Calculated properties

r²SCAN predicts that a (001)-oriented Pd2Au4In3 surface [C2/c, No. 15] (5.1 Å film) has a surface energy of 0.71 J/m2. PBEsol gives Ag2CdGeSe2Te2 [Fmm2, No. 42] a lowest optical phonon at the zone centre (negative if imaginary) of 22.10 cm⁻¹. r²SCAN gives Ta3Nb3W4Mo4 [Cmmm, No. 65] a computed band gap of 0.00 eV. r²SCAN predicts that Ca6As3O2 [I4/mmm] has a bulk modulus of 60 GPa. r²SCAN gives Ta2Fe3Al [P63/mmc, No. 194] a field gradient Vzz (Al) of -1.50 ×10²¹ V/m², a field gradient's asymmetry (Al) of 0.00, a quadrupole coupling size (Al) of 5.31 MHz and a highest NQR line (Al) of 1.59 MHz. r²SCAN gives cesium neodymium tetraphosphate [P21, No. 4] (remark: signs depend on the cell's orientation) a piezoelectric strain coefficient (d14) of 1.1 pC/N, a piezoelectric strain coefficient (d16) of 2.7 pC/N, a piezoelectric strain coefficient (d21) of 0.8 pC/N, a piezoelectric strain coefficient (d22) of 0.4 pC/N, a piezoelectric strain coefficient (d23) of -0.7 pC/N and a piezoelectric strain coefficient (d25) of -0.5 pC/N. r²SCAN+U predicts that LaAcCuO4 [I4mm, No. 107] has a volume of 14.1 Å³/atom. r²SCAN+rVV10 gives RbKGeI4 [I4mm] an energy of formation of -1.06 eV/atom.